Calculated properties

r2SCAN meta-GGA run on K₂NaH₃ (space group P3̄m1) finished: volume = 19.5 Å3/atom
r2SCAN meta-GGA run on Cr₃Pt₁₂Al (space group P4/mmm) finished: density of states at the Fermi level with spin-orbit coupling = 1.15 per eV per atom, E_coh (SOC) = 5.15 eV per atom
r2SCAN meta-GGA run on Fe₇CoN₂ (space group I4/mmm) finished: volumetric mass density = 7.343 g cm⁻³, mean nearest-neighbour (NN) spacing = 2.034 Å, unit-cell parameter c = 7.401 Å, avg. NN distance at the Co site (2 neighbors) = 1.837 Å
HSE06 hybrid DFT run on Rb₂AgVCl₆ (space group P3̄m1) (remark: the magnetic order is undecided) finished: net magnetic moment μ = 0.00 Bohr magnetons per atom